Calculated properties

* Bi₃CuS₅ (C2/m, #12): HSE06 with spin–orbit coupling undoped Seebeck coefficient along the third-best conducting direction at room temperature 169 μV K⁻¹, undoped Seebeck coefficient along the third-best conducting direction at 600 K 43 μV K⁻¹
* ordered CsCaSb₀.₂₅P₀.₂₅As₀.₅ (I4mm, #107): PBEsol Hill shear modulus 10.33 GPa, aggregate Young's modulus Y (VRH) 26.54 GPa, highest zone-center phonon frequency of the computed cell 246.2 cm^-1, alloy formation enthalpy from the P4mm parent compounds Cs₂Ca₂PAs and Cs₂Ca₂SbAs 2.025 meV atom⁻¹, Poisson's ratio (Voigt–Reuss–Hill average) 0.285, longitudinal sound speed in the polycrystalline material 3.031 km s⁻¹
* CsTmCdTe₃ (Cmcm, #63): r²SCAN+rVV10 energy offset between the first and second valence bands 0.06 eV
* Sr3Mn2GaO9 (P-3m1): r²SCAN+U mean Sr Bader volume 14.9 Å3, mean Mn Bader volume 6.5 Å3, mean Ga Bader volume 6.5 Å3, mean O Bader volume 11.7 Å3
* Mg₄CuIn₃ (P4/mmm, #123): r2SCAN spectral position of the reflectivity minimum 440 nm, reflectance at the dip 75 %
* YMg₆Ag₄ (P6̄m2, #187): r2SCAN (remark: metallic, and in good metals electrons carry most of the heat) Pugh's ratio B/G 3.34, vl 4.14 km s⁻¹, sound velocity vT (shear mode) 1.92 km s⁻¹, average sound velocity 2.16 km s⁻¹, Debye temperature (ΘD) 233 K, minimum lattice thermal conductivity 0.59 W m-1 K-1
* film of AgMg (110) on ZrSi (210): r²SCAN+rVV10 work of separation 2.11 J/m², W_adh (upper limit 2 × metal surface energy) 2.11 J/m², θc 20 deg, interfacial spacing d 1.96 Å
* FePd₂Se₆ (C2/m, #12): r²SCAN+rVV10 intraband plasma frequency 1.67 eV, root mean square (RMS) electron velocity on the Fermi surface 2.95 ×10⁵ m/s, ρλ 55.9 ×10⁻¹⁶ Ω m², minimum unscreened plasma frequency 1.52 eV, largest principal plasma frequency 1.88 eV, best-axis ρλ 47.0 ×10⁻¹⁶ Ω m²
* PdCr₂Ta₄Se₁₂ (C2/m, #12): r²SCAN+rVV10 magnitude of ms(Cr) with SOC 2.71 μB, total ms (with SOC) 6.20 μB per formula unit
* Na3H5Se4O16 (P-1), electrons: HSE06 with spin–orbit coupling absolute Seebeck coefficient S(T = 300 K) at doping level N = 1e+18 cm⁻³ -428 μV K⁻¹, absolute Seebeck coefficient S(T = 300 K) at doping level N = 1e+19 cm⁻³ -235 μV K⁻¹, absolute Seebeck coefficient S(T = 300 K) at doping level N = 1e+20 cm⁻³ -81 μV K⁻¹
* barium nickel tantalate (Ba₃NiTa₂O₉) (P3̄m1, #164): r²SCAN+U O 2p electron count per atom (filled states) 5.1, centroid of the occupied O 2p PDOS (E_VBM = 0) -1.96 eV
* ordered Mg₀.₄Hg₀.₂Zn₀.₄Te (Imm2, #44), Hgᵢ (q = 0), 30-atom cell, from the pure elements: PET-OMAD-S (machine-learned potential) defect formation enthalpy ΔHf 1.25 eV
* lithium tantalate (LiTaO₃) (C2/m, #12): PBEsol static εr 34.8 [measured: LiTaO3 (LiNbO3 type, R3c): static permittivity = 47 (single crystal, at 1 kHz)]
* (111)-oriented Cr₂Pt₆B surface (Fm3̄m, #225), 9.2 Å film: PBEsol+DMFT calculated VBM–CBM gap 0.00 eV
* V₁₀FeAl (P3̄m1, #164): r2SCAN bulk elastic modulus 138 GPa
* (100)-oriented BaY₂ZnO₅ surface (Pnma, #62), terminated by 2 O, with Y beneath: r2SCAN empty surface state depth below EC 0.65 eV, average surface stress (fxx + fyy)/2 (positive in tension) -0.1 N/m
* Si₂(CN₂)N₂ (Aea2, #41), Wᵢ, in equilibrium with the phases into which the crystal would decompose: r²SCAN with HSE06 band edges (remark: further charges may be stable) formation energy with the Fermi level at midgap 4.96 eV
* Sr₂TmWO₆ (C2/m, #12): r²SCAN+U (remark: 4f levels left out) E above hull 3 meV atom⁻¹, ρ 7.55 g cm⁻³, net magnetic moment excluding 4f moments 0.00 μB per formula unit
* monolayer MoₓW₁₋ₓSe₂ (x = 0.75) stacked on monolayer MoS₂: HSE06 with r²SCAN's spin-orbit shift calculated band gap of the bottom layer 2.07 eV, calculated band gap of the top layer 1.78 eV
* Mg3Ag4Ga2 (C2/m): r2SCAN mean Mg Bader volume 6.3 Å3, mean Ag Bader volume 25.8 Å3, mean Ga Bader volume 19.3 Å3
* CrTeCl (P3m1): r²SCAN+rVV10 electron effective mass for density of states calculations 4.3 m_e, effective density of states for electrons at room temperature 2.2e+20 cm⁻³, energy of the next same-spin conduction band above the lowest conduction band 0.07 eV, hole effective mass mp* 0.82 m_e, density of states effective mass of holes 1.8 m_e, effective valence band density of states (300 K) 5.9e+19 cm⁻³
* Sc₂Hf₂Sn₂C (I4/mmm, #139): r2SCAN D(EF) with spin-orbit interaction 0.71 per eV per atom
* AlTaO4 (C2/m): the study of doping limits (r²SCAN, against HSE06's band edges) n-type doping limit below the CBM 0.14 eV, p-type pinning energy relative to the VBM 1.85 eV
* niobium(V) oxide (Nb₂O₅) (Pmmn, #59): r2SCAN ρ 4.49 g cm⁻³, energy relative to competing phases 9 meV atom⁻¹, E_coh 6.75 eV atom⁻¹ [measured: Nb2O5 (phase not stated): density = 4.6 g/cm³ (given as specific gravity), cohesive energy = 6.79 eV per atom]
* LaMg₃In₂ (C2/m, #12): r2SCAN elastic modulus c46 0.7 GPa
* YAl₂Ge₂ (P3̄m1, #164), V_Al (q = 0), Al-rich: r2SCAN formation energy without structural relaxation 0.20 eV
* titanium tetrabromide (TiBr₄) (Pa3̄, #205): HSE06 a-axis lattice constant 12.319 Å [measured: a = 11.25 Å (cubic, SnI4 type)]
* ordered Mg₀.₅Hg₀.₅Se (P1, #1): r²SCAN+rVV10 electron effective mass for density of states calculations 0.19 m_e, effective density of states for electrons at room temperature 2e+18 cm⁻³, CB1–CB2 separation 1.40 eV, hole effective mass mp* 1.1 m_e, density of states effective mass of holes 1.7 m_e, effective valence band density of states (300 K) 5.5e+19 cm⁻³
* (110)-oriented Al₂GeS surface (I4̄2d, #122), Al₂GeS-terminated, with Al₂GeS beneath, from the bulk band edges: HSE06 surface ionization potential 5.51 eV
* Cu₅AlSi (Cm, #8): r2SCAN root-mean-square Fermi speed ⟨v_F²⟩^(1/2) 10.03 10⁵ m/s, plasma energy along the a direction 6.48 eV, plasma frequency along the b axis 7.29 eV, plasma frequency along the c axis 7.23 eV
* C₁₈H₁₆Br₂N₄ (P2₁/c, #14): r²SCAN+rVV10 shifted to the HSE06 gap static refractive index n(0) 2.04, optical permittivity ε_opt 4.17, n at 589 nm 2.31, birefringence Δn at long wavelengths 0.960, Δn at 589 nm 1.483, photon energy at which the direct absorption coefficient reaches 1 μm⁻¹ 2.89 eV
* CsCu₄S₃ (P4/mmm, #123): r2SCAN lightness (L*) 53, CIELAB red-green coordinate a* -6, CIE b* 5, CIE 1976 a,b chroma 8